Within r²SCAN, CdRhF₆ (R-3, no. 148) is found to have an incompressibility of 29 GPa. Cu4Au4In (I4/m) was studied in r²SCAN, where its incompressibility equals 127 GPa.